Computed values

r²SCAN with spin–orbit coupling run on V₄Pd₅Pt₄ [I4/m] finished: μ_orb of V (spins ∥ c) = 0.043 μB, m_orb(Pt) for M ∥ a = -0.015 μB